Simulation summary

HSE06 gives Ga in place of Si at the interface of ZrSi2(010) on Si(001) (1.69×10¹⁴ per cm²) (remark: the contact is strongly strained; the reference site may not be converged; a lone dopant may differ; an idealized interface; the same calculation in r2SCAN failed its lab check) a segregation energy relative to bulk silicon of -1.10 eV, a segregation energy E_seg from the ZrSi2 interior of 0.14 eV and a partitioning energy (bulk ZrSi2 minus bulk Si) of -1.24 eV.
r2SCAN predicts that P_Ge at the Y3Ge5(0001)/Ge(111) interface (areal density 1.2 × 10¹⁴ cm⁻²) (remark: an idealized interface; this method failed its lab check) has a segregation energy relative to bulk germanium of -0.58 eV, a segregation energy E_seg from the Y3Ge5 interior of 0.48 eV and a partitioning energy (bulk Y3Ge5 minus bulk Ge) of -1.06 eV.